Simulation summary

[r2SCAN] CaZn4Ge2 (P2/m): ΔHf = -0.24 eV atom⁻¹
[HSE06] corundum-type In2O3: ΔHf = -1.61 eV atom⁻¹ [experimental value: formation enthalpy = -925.92 kJ/mol (α, 298 K)]
[r2SCAN+rVV10] K3Sc2TiTe6 (C2/m): ΔHf = -1.33 eV atom⁻¹
[r2SCAN] Hf2ZnAl (P4/mmm): ΔHf = -0.29 eV atom⁻¹
[r2SCAN] IrPt2Cu3 (Pmmm): ΔHf = -0.03 eV atom⁻¹
[r2SCAN] Ca5Ir19P12 (P-62m): ΔHf = -0.80 eV atom⁻¹
[TM] YPd3Au4 (Immm) (remark: doubtful: it includes the strain energy of another functional's geometry): ΔHf = -0.43 eV atom⁻¹
[LDA] HgPbSeTe (R3m): ΔHf = -0.12 eV atom⁻¹
[r2SCAN] MoCr2 (Fd-3m): ΔHf = 0.30 eV atom⁻¹
[r2SCAN] Ca2Pt3AgZn4 (P-4m2): ΔHf = -0.65 eV atom⁻¹
[r2SCAN+U] olivine-type CaCoGeO4: ΔHf = -2.24 eV atom⁻¹
[r2SCAN+rVV10] K3BiAs6Se12 (P-3): ΔHf = -0.50 eV atom⁻¹